{"formula": "RbTl2CaCl5", "sg": "Immm", "xc": "DFT-HSE06", "computed band gap [eV]": 4.96}
{"formula": "Mg2SnO4", "sg": "P4122", "xc": "GW (G0W0 from r2SCAN)", "computed band gap [eV]": 5.78}
{"formula": "Sn₂GeSeTe₂", "sg": "P3m1", "case": "-1% biaxial strain in the (0001) plane", "xc": "DFT (LDA)", "computed band gap [eV]": 0.22}
{"formula": "RbScMgBr₆", "sg": "P312", "xc": "DFT (LDA)", "computed band gap [eV]": 3.17}
{"formula": "SbP₂O₇", "sg": "Pna2₁", "xc": "DFT-HSE06", "computed band gap [eV]": 3.98}
{"formula": "CaCl2-type calcium bromide", "xc": "optB88-vdW", "computed band gap [eV]": 4.50}
{"formula": "TiNb₂Mo₃", "sg": "Cmmm", "case": "+1.5% biaxial strain in the (010) plane", "xc": "PBEsol+DMFT", "computed band gap [eV]": 0.00}
{"formula": "C8H11Cl3CuN4O3", "sg": "P-1", "xc": "DFT-HSE06", "computed band gap [eV]": 3.13}